Simulation summary

## La₂NiGe₃ [Pmm2]
PBEsol+DMFT results
electronic specific-heat coefficient γ: 8.820 mJ/(mol K²)

## WFeB2 [Pnma]
r²SCAN results
energy above the convex hull: 95 meV atom⁻¹
atomisation energy per atom: 6.50 eV per atom
total DOS at the Fermi energy: 0.38 per eV per atom
γ_bare: 3.60 mJ/(mol K²)
ρ: 11.74 g cm⁻³
DFT+SOC formation energy: -0.229 eV per atom

## Sc₃ZrN₄ [Pm3̄m], element: Zr
r²SCAN, harmonic results
upper edge divided by lower edge of the lowest-frequency gap in the r2SCAN phonon spectrum (set to 1 without a gap): 1
phonon zero-point energy computed with the r2SCAN functional: 70.1 meV atom⁻¹
lattice vibrational entropy (r2SCAN, T = 298 K): 123.2 J/(mol K)
r2SCAN Zr-projected mean phonon frequency ⟨ω⟩: 215 cm-1
Zr-sublattice mean force constant at the r2SCAN level: 275 N/m
r2SCAN rms vibrational amplitude of Zr per Cartesian direction at 0 K: 0.0309 Å

## CuAu-I-type platinum manganese (MnPt)
r²SCAN results
heat capacity C_v at 50 K: 14.8 J/(mol K)
heat capacity C_v at 100 K: 33.0 J/(mol K)
heat capacity C_v at 200 K: 44.4 J/(mol K)
heat capacity C_v at 298 K: 47.4 J/(mol K)
heat capacity C_v at 600 K: 49.2 J/(mol K)
heat capacity C_v at 1000 K: 49.6 J/(mol K)

## Sn₂Se₂S [Cmc2₁]
r²SCAN+rVV10 results
energy above the convex hull: 124 meV atom⁻¹
atomisation energy per atom: 3.44 eV per atom
total DOS at the Fermi energy: 0.46 per eV per atom
γ_bare: 5.40 mJ/(mol K²)
ρ: 5.71 g cm⁻³
DFT+SOC formation energy: -0.350 eV per atom

## Ru₃Rh₅ [Pmm2]
PBEsol+DMFT results
electronic specific-heat coefficient γ: 27.248 mJ/(mol K²)

## WMo₂O₈ [P3̄m1], biaxially strained by +3% in the (0001) plane
PBEsol+DMFT results
electronic specific-heat coefficient γ: 11.62 mJ/(mol K²)

## Sc₅SnSi₂ [I4/mcm]
r²SCAN results
energy above the convex hull: 30 meV atom⁻¹
atomisation energy per atom: 4.85 eV per atom
total DOS at the Fermi energy: 0.94 per eV per atom
γ_bare: 17.68 mJ/(mol K²)
ρ: 3.96 g cm⁻³
DFT+SOC formation energy: -0.761 eV per atom

## Rb2Ba6Sb5HO [I4/mcm]
r²SCAN+rVV10 results
heat capacity C_v at 50 K: 212 J/(mol K)
heat capacity C_v at 100 K: 296 J/(mol K)
heat capacity C_v at 200 K: 340 J/(mol K)
heat capacity C_v at 298 K: 354 J/(mol K)
heat capacity C_v at 600 K: 368 J/(mol K)
heat capacity C_v at 1000 K: 372 J/(mol K)

## Zr₆RuGe₂ [P6̄2m]
r²SCAN results
energy above the convex hull: 84 meV atom⁻¹
atomisation energy per atom: 5.97 eV per atom
total DOS at the Fermi energy: 1.15 per eV per atom
γ_bare: 24.39 mJ/(mol K²)
ρ: 7.30 g cm⁻³

## La6NiRhIr2 [R3]
r²SCAN results
energy above the convex hull: 44 meV atom⁻¹
atomisation energy per atom: 5.38 eV per atom
total DOS at the Fermi energy: 0.70 per eV per atom
γ_bare: 16.4 mJ/(mol K²)
ρ: 7.78 g cm⁻³
DFT+SOC formation energy: -0.565 eV per atom

## ZnCo₂F₆ [P3̄1m]
r²SCAN+U results
phonon contribution to the entropy (T = 50 K): 11.7 J/(mol K)
phonon contribution to the entropy (T = 100 K): 51.3 J/(mol K)
phonon contribution to the entropy (T = 200 K): 139.5 J/(mol K)
phonon contribution to the entropy (T = 298 K): 210.6 J/(mol K)
phonon contribution to the entropy (T = 600 K): 355.5 J/(mol K)
phonon contribution to the entropy (T = 1000 K): 467.1 J/(mol K)

## Ag₄AuIn [C2/m]
r²SCAN results
energy above the convex hull: 23 meV atom⁻¹
atomisation energy per atom: 2.96 eV per atom
total DOS at the Fermi energy: 0.28 per eV per atom
γ_bare: 3.90 mJ/(mol K²)
ρ: 11.44 g cm⁻³
DFT+SOC formation energy: -0.077 eV per atom

## VMo [Pm3̄m]
r²SCAN results
average linear CTE at 300 K: 6.409 ppm/°C
Grüneisen coefficient at a temperature of 300 K: 1.706
heat capacity at constant pressure (300 K): 46.88 J/(mol K)
entropy at 298.15 K: 53.80 J/(mol K)

## Na₂Zn(SeO₄)₂·2H₂O [P1̄]
r²SCAN results
phonon contribution to the entropy (T = 50 K): 28 J/(mol K)
phonon contribution to the entropy (T = 100 K): 101 J/(mol K)
phonon contribution to the entropy (T = 200 K): 238 J/(mol K)
phonon contribution to the entropy (T = 298 K): 350 J/(mol K)
phonon contribution to the entropy (T = 600 K): 595 J/(mol K)
phonon contribution to the entropy (T = 1000 K): 802 J/(mol K)

## InGaVF₆ [P312]
r²SCAN+U results
phonon contribution to the entropy (T = 50 K): 38.7 J/(mol K)
phonon contribution to the entropy (T = 100 K): 90.0 J/(mol K)
phonon contribution to the entropy (T = 200 K): 181.8 J/(mol K)
phonon contribution to the entropy (T = 298 K): 252.9 J/(mol K)
phonon contribution to the entropy (T = 600 K): 396.9 J/(mol K)
phonon contribution to the entropy (T = 1000 K): 508.5 J/(mol K)